Zr2SnSiO8 in Imm2 was studied in DFT (r2SCAN), where its density ρ equals 5.558 g/cm³, its average nearest-neighbor distance ⟨dNN⟩ equals 1.913 Å, its unit cell dimension a equals 6.562 Å, its b lattice parameter equals 6.676 Å, its lattice parameter c equals 6.236 Å and its Zr-site bond length averaged over the 6 nearest neighbours equals 2.094 Å.
Within DFT (r2SCAN), Cu2ZrO3 in P21/c is found to have a density ρ of 5.62 g/cm³, a decomposition energy (negative if stable) of 79 meV atom⁻¹ and a cohesive energy per atom of 5.72 eV/atom.
Within DFT (r2SCAN), NaSi2N3 in Cmc2_1 is found to have a density ρ of 3.18 g/cm³, a decomposition energy (negative if stable) of -132 meV atom⁻¹ and a cohesive energy per atom of 5.35 eV/atom.
CuMnCr2O6 in R3 was studied in r2SCAN+U, where its density ρ equals 5.47 g/cm³.
Within r2SCAN+U, ScMoO2 in C2/c is found to have a density ρ of 5.14 g/cm³ and a decomposition energy (negative if stable) of 277 meV atom⁻¹.
RbHf4N5 in P-6m2 was studied in DFT (r2SCAN), where its density ρ equals 10.79 g/cm³, its decomposition energy (negative if stable) equals 106 meV atom⁻¹, its cohesive energy per atom equals 6.61 eV/atom and its DOS at the Fermi level equals 0.18 per eV per atom.
amorphous (HfO2)0.857(Lu2O3)0.143 was studied in r2SCAN+rVV10 (remark: a learned potential made the glass), where its density ρ equals 9.40 g/cm³.
Within DFT (r2SCAN), Ba4Nb12O19 in I4/mmm is found to have a density ρ of 6.83 g/cm³, a decomposition energy (negative if stable) of 51 meV atom⁻¹, a cohesive energy per atom of 6.64 eV/atom and a DOS at the Fermi level of 0.25 per eV per atom.
Cu6AlGaPtO8 in F-43m was studied in DFT (r2SCAN), where its density ρ equals 6.358 g/cm³, its average nearest-neighbor distance ⟨dNN⟩ equals 1.907 Å, its unit cell dimension a equals 9.424 Å and its Cu-site bond length averaged over the 5 nearest neighbours equals 2.137 Å.
PdMoO4 in Cmmm was studied in r2SCAN+U, where its density ρ equals 6.64 g/cm³, its decomposition energy (negative if stable) equals 133 meV atom⁻¹ and its DOS at the Fermi level equals 0.14 per eV per atom.
NaMoRe2O6 in P-1 was studied in r2SCAN+rVV10, where its density ρ equals 8.42 g/cm³, its decomposition energy (negative if stable) equals 52 meV atom⁻¹ and its cohesive energy per atom equals 5.85 eV/atom.
Sb2OSe2 in Cmc2_1 was studied in DFT (r2SCAN), where its density ρ equals 5.79 g/cm³.